Computed values

## InGaAs2(100) [P-4m2] [zincblende (110)]/Bi2Al4O9(100) [Pbam], fit 2
r²SCAN+rVV10 results
work of separation: 0.717 J/m^2
shortest interatomic distance across the interface: 2.06 Å
interface dipole potential: 1.61 eV

## La2B4O9 in P-1, triclinic, conduction-band electrons
r²SCAN + SOC results
remark: The electrons are so heavy that they may hop rather than move in bands, which the calculation assumes
thermopower at 900 K for a doping level of 1e+18 cm⁻³: -852 uV/K
thermopower at 900 K for a doping level of 1e+19 cm⁻³: -654 uV/K
thermopower at 900 K for a doping level of 1e+20 cm⁻³: -455 uV/K
thermopower at 900 K for a doping level of 1e+21 cm⁻³: -255 uV/K